First-principles data

compound & symmetry & functional & density-of-states mass of the holes in HSE06 [mₑ] \\
\hline
CuGe$_{12}$Si$_{16}$P$_3$ & P1, No. 1 & HSE06 with spin-orbit coupling where it matters, at 300 K & 0.75 \\
stannite-type Cu$_2$HgSiTe$_4$ & - & HSE06 with spin-orbit coupling where it matters, at 300 K & 0.60 \\
defect chalcopyrite HgAl$_2$S$_4$ & - & HSE06 with spin-orbit coupling where it matters, at 300 K & 5.73 \\
cesium auride (CsAu) & Fm$\bar{3}$m, No. 225 & HSE06 with spin-orbit coupling where it matters, at 300 K & 1.49 \\
wurtzite gallium(III) nitride & P6$_3$mc, No. 186 & HSE06 with spin-orbit coupling where it matters, at 300 K & 2.07 \\
chalcopyrite BeGeAs$_2$ & - & HSE06 with spin-orbit coupling where it matters, at 300 K & 0.40 \\
8H-zinc sulphide & - & HSE06 with spin-orbit coupling where it matters, at 300 K & 1.29 \\